Compound & Space group & Functional & Strongest infrared line [cm-1] & Strongest infrared line's intensity [km/mol] & Total infrared intensity [km/mol] & Highest polar longitudinal frequency [cm-1] \\
\hline
C$_2$H$_6$MnO$_6$P$_2$ & P-1 & r²SCAN+rVV10 and HSE06 & 2890 & 5199 & 12445 & 3099 \\
Cu$_3$F$_2$O$_2$ & P2$_1$/c & r²SCAN and HSE06 & 394 & 309 & 1887 & 671 \\
Ca$_6$FNSn$_2$ & Fm-3m & DFT (r2SCAN) & 433 & 3075 & 6687 & 452 \\
O3-NaO$_2$Sc & R-3m & DFT (r2SCAN) & 304 & 2441 & 2970 & 659 \\
C$_{14}$H$_{10}$MnN$_6$Ni & C2/m & r²SCAN+rVV10 and HSE06 & 2175 & 416 & 2434 & 3194 \\
GdTi2O5 & Pbam & r²SCAN+U and HSE06 & 445 & 1890 & 8941 & 845 \\
Ge$_8$SSe$_7$ & P-1 & r²SCAN+rVV10 and r²SCAN & 167 & 1572 & 4879 & 291 \\
RbGa3(SeO3)2F6 & P63mc & DFT (r2SCAN) & 758 & 2341 & 6839 & 901 \\
Al$_{12}$CaO$_{27}$Si$_4$ & P-3 & DFT (r2SCAN) & 557 & 5368 & 36529 & 1054 \\
AsS$_2$ & P2$_1$ & r²SCAN+rVV10 and r²SCAN & 271 & 118 & 575 & 493 \\
defect chalcopyrite In$_2$Te$_4$Zn & - & r²SCAN+rVV10 and r²SCAN & 163 & 380 & 948 & 194 \\
wolframite-type MgMoO$_4$ & P2/c & DFT (r2SCAN) & 582 & 1600 & 6135 & 923 \\
Bi$_2$Se$_2$Te & R3m & r²SCAN+rVV10 and r²SCAN & 75 & 2105 & 2396 & 171 \\
Al$_3$InN$_4$ & Cm & DFT (r2SCAN) & 584 & 1355 & 8216 & 851 \\
Pd$_3$Rb$_2$S$_4$ & Fmmm & DFT (r2SCAN) & 293 & 164 & 638 & 313 \\
K$_2$Mn(SeO$_4$)$_2$·2H$_2$O & P-1 & r²SCAN+U and HSE06 & 3554 & 2209 & 10702 & 3579 \\